Q: What does r2SCAN give for BaRh2B2 (Fddd, no. 70)?
A: The bulk modulus is 137 GPa.

Task: estimate the r2SCAN result for PdPt4 (Immm, no. 71).
Answer: field gradient Vzz (Pd) -1.10 ×10²¹ V/m², quadrupole coupling size (Pd) 17.5 MHz and highest NQR line (Pd) 5.24 MHz

Q: What does r2SCAN+rVV10 give for Fr2KYCl6 (Fm-3m, no. 225)?
A: The mean Bader charge (Fr) is 0.90 e, the mean Bader charge (K) is 0.84 e, the mean Bader charge (Y) is 2.17 e and the mean Bader charge (Cl) is -0.80 e.

Task: estimate the r2SCAN+rVV10 result for Sr3As2O (Pbam, no. 55).
Answer: elastic constant (C11) 76.8 GPa, elastic constant (C12) 23.1 GPa, elastic constant (C13) 36.9 GPa, elastic constant (C22) 69.5 GPa, elastic constant (C23) 34.2 GPa and elastic constant (C33) 125 GPa

Task: estimate the r2SCAN result for Y3Ga5ZrO14 (P321).
Answer: mean Bader charge (Y) 2.30 e, mean Bader charge (Ga) 1.93 e, mean Bader charge (Zr) 2.65 e and mean Bader charge (O) -1.37 e

Q: What does r2SCAN+rVV10, for its lowest face give for KSc2Zr2C3Cl2 (R-3m)?
A: The work function is 2.84 eV.

Q: What does r2SCAN+rVV10 give for AcTeF (P-6m2, no. 187)?
A: The energy above hull is 0.0 meV/atom, the cohesive energy is 5.58 eV/atom, the density is 7.85 g/cm³ and the formation energy with spin-orbit coupling is -3.164 eV/atom.

Q: What does r2SCAN give for LiAgCu2Cl4 (I-42m, no. 121)?
A: The calculated band gap is 1.40 eV.

Q: What does r2SCAN give for YMnSi (P4/nmm, no. 129)?
A: The formation energy is -0.67 eV per atom.

Q: What does r2SCAN give for Hf3Pt12Cu (P4/mmm, no. 123)?
A: The resistivity times mean free path along worst axis is 57.9 ×10⁻¹⁶ Ω m².

Task: estimate the r2SCAN result for Si5Ge6C (Pm, no. 6) (under 6 GPa pressure).
Answer: longest distance from C to its first shell of neighbours 2.175 Å and change in volume -5.724 %

Task: estimate the r2SCAN with HSE06 band edges result for a missing boron atom in PdB2O4 (I-42d, no. 122) (8d (1.0, 0.25, 0.12), at the defect's most favourable chemical potentials).
Answer: formation energy with Fermi level at valence band top (charge -3) 11.52 eV

Task: estimate the r2SCAN result for Mg2Pd4SnSb (R-3m, no. 166).
Answer: daylight through a 10 nm film 51 %, width of hyperbolic range 0.00 eV and mean interband ε2 from 800 to 2500 nm 15

Q: What does HSE06+D3(BJ) give for Al4TeSe2S (Pm, no. 6)?
A: The volume is 24.7 Å³ per atom.

Task: estimate the PBEsol result for CdBeZn2S4 (P3m1, no. 156) (at the lattice parameters of MgBeZn2S4) (remark: without LO-TO splitting).
Answer: highest zone-center phonon 600 cm⁻¹

Q: What does r2SCAN with HSE06 band edges give for a missing cobalt atom in BiCoSe (P213, no. 198) (remark: further charges may be stable)?
A: The zero phonon line (electron capture at charge +1) is 0.42 eV.